Task: estimate the r2SCAN result for strontium oxide (SrO) (space group P63/mmc, No. 194).
Answer: volume of the conventional unit cell (4 atoms) 81.24 Å³

Task: estimate the PBEsol result for NbMoRuC (space group P-6m2, No. 187).
Answer: volume of the conventional unit cell (Z = 2) 104.5 Å³

Q: What does MACE-MPA-0 (machine-learned potential) give for CaMgAsI (space group Pmm2, No. 25)?
A: The volume of the conventional unit cell is 146.3 Å³ and the number of formula units Z is 1.

Q: What does r2SCAN give for palmierite-type Ba3Nb2O8?
A: The volume of the conventional unit cell (hexagonal axes) is 679.0 Å³ and the number of formula units Z is 3.